Calculated properties

Task: estimate the r²SCAN result for Cu3Zn in Pm-3m.
Answer: formation energy -0.1 eV/atom
As measured, Cu3Zn (phase not stated) has a formation enthalpy of -30.1 kJ/mol, or -0.0781 eV/atom (298 K).

Q: What does GGA-PBEsol give for RbLi2OCl in P4/mmm?
A: The formation energy is -1.5 eV/atom.

Task: estimate the MS2 result for Nd₃Ga₃Ge₂O₁₀S₃ in P-62c, No. 190.
Answer: lattice constant a 10.053 Å and lattice constant c 7.330 Å
Experiment gives it a = 10.016, c = 7.337 Å (hexagonal, single crystal).

Task: estimate the r²SCAN result for ZrNi₄As₂ in P4₂/mnm, No. 136.
Answer: site moments (Zr) 0.04 μB and site moments (Ni) 0.13 μB